Calculations on NaFe2Mo2O8(OH)·H2O (space group Cm) with r2SCAN+U yield a Curie-Weiss temperature θ<sub>CW</sub> of -23 K.
With r²SCAN, we obtain for Zr<sub>2</sub>Si (space group Pnma, No. 62) a Curie-Weiss temperature θ<sub>CW</sub> of 55 K.
As measured, CsNiBr3 (P63/mmc) has a Curie-Weiss temperature of -95 K. With r2SCAN+U+rVV10, we obtain for CsNiBr<sub>3</sub> (space group P6<sub>3</sub>/mmc, No. 194) a Curie-Weiss temperature θ<sub>CW</sub> of -30 K.
With r2SCAN+U, we obtain for CdNi(TeO<sub>3</sub>)<sub>2</sub> (space group P1, No. 1) a Curie-Weiss temperature θ<sub>CW</sub> of -7.0 K.
With r²SCAN, we obtain for Ba<sub>3</sub>CuRu<sub>2</sub>O<sub>9</sub> (space group C2/m, No. 12) a Curie-Weiss temperature θ<sub>CW</sub> of -405 K.
Calculations on Tl<sub>3</sub>GdS<sub>3</sub> (space group P2<sub>1</sub>/m, No. 11) with r2SCAN+rVV10 yield a Curie-Weiss temperature θ<sub>CW</sub> of -13 K.
As measured, LiCoPO4 (Pnma) has a Curie-Weiss temperature of -90 K. Calculations on LiCoPO<sub>4</sub> (space group C2/c, No. 15) with r2SCAN+U yield a Curie-Weiss temperature θ<sub>CW</sub> of -18 K.
Calculations on Li<sub>4</sub>Mn<sub>3</sub>Sn(PO<sub>4</sub>)<sub>4</sub> (space group Pm, No. 6) with r2SCAN+U yield a Curie-Weiss temperature θ<sub>CW</sub> of -36 K.
With r2SCAN+U, we obtain for Cu<sub>2</sub>NiO<sub>4</sub> (space group C2/c, No. 15) (remark: Some of its fitted couplings may be false, so none of these values can be relied on) a Curie-Weiss temperature θ<sub>CW</sub> of -53 K.
With r²SCAN, we obtain for RbKIrF<sub>6</sub> (space group P312, No. 149) a Curie-Weiss temperature θ<sub>CW</sub> of -1.7 K.
Calculations on Cs5OsO6 (space group C2/m) with r²SCAN yield a Curie-Weiss temperature θ<sub>CW</sub> of -3.7 K.
With r²SCAN, we obtain for LaCrPoO<sub>6</sub> (space group P-31c, No. 163) a Curie-Weiss temperature θ<sub>CW</sub> of -410 K.
Calculations on KCu<sub>4</sub>MgV<sub>3</sub>O<sub>13</sub> (space group P2<sub>1</sub>/m, No. 11) with r2SCAN+U yield a Curie-Weiss temperature θ<sub>CW</sub> of -37 K.
Calculations on Gd<sub>3</sub>Si<sub>2</sub>S<sub>8</sub>Br (space group C2/c, No. 15) with r²SCAN yield a Curie-Weiss temperature θ<sub>CW</sub> of 2.3 K.
Calculations on FeH<sub>10</sub>C<sub>8</sub>O<sub>12</sub> (space group P-1, No. 2) with r2SCAN+U+rVV10 yield a Curie-Weiss temperature θ<sub>CW</sub> of -0.60 K.
With r2SCAN+U, we obtain for In<sub>2</sub>GaVO<sub>6</sub> (space group R3, No. 146) a Curie-Weiss temperature θ<sub>CW</sub> of -6.5 K.
Calculations on Cd<sub>5</sub>MnBr<sub>12</sub> (space group C2/m, No. 12) with r2SCAN+U+rVV10 yield a Curie-Weiss temperature θ<sub>CW</sub> of -2.2 K.
Calculations on La<sub>2</sub>NiRhO<sub>6</sub> (space group P2<sub>1</sub>/c, No. 14) with r2SCAN+U yield a Curie-Weiss temperature θ<sub>CW</sub> of -19 K.
Calculations on BaSc<sub>2</sub>P<sub>2</sub> (space group P-3m1, No. 164) with r²SCAN (remark: The state that began with all its spins parallel has moments of quite other sizes, and lies 11 meV per spin above this order in r2SCAN+rVV10, which is far more than in the model. So its spins don't follow the model, and none of these values can be relied on) yield a Curie-Weiss temperature θ<sub>CW</sub> of 148 K.
Calculations on SrMnSn (space group P4/nmm, No. 129) with r²SCAN yield a Curie-Weiss temperature θ<sub>CW</sub> of -1080 K.
With r²SCAN, we obtain for MnSc<sub>3</sub>O<sub>7</sub> (space group P2<sub>1</sub>, No. 4) a Curie-Weiss temperature θ<sub>CW</sub> of 74 K.